Simulation summary

## Y2TeH4 [R-3m]
DFT-PBEsol results
Debye temperature (elastic): 452.1 K